[HSE06] cubic ZrOS (P2₁3), interstitial O (Oᵢ) (remark: further charges may be stable): (2+/0) CTL above the VBM = 0.56 eV, (2+/0) CTL below the CBM = 2.98 eV, (0/2-) CTL above the VBM = 2.91 eV, (0/2-) CTL below the CBM = 0.63 eV
[HSE06] triclinic C₆H₂₀Br₂N₂O₂ (P1̄): computed lowest direct bandgap = 6.30 eV, computed band gap with SOC = 6.21 eV